Simulation summary

At the r2SCAN+rVV10 level, MgMoTeO6 (P21212) shows a layer electron affinity of 4.75 eV, a layer thickness between outermost nuclei of 7.55 Å, a layer spacing in the crystal of 8.82 Å and a shortest contact between layers of 2.83 Å.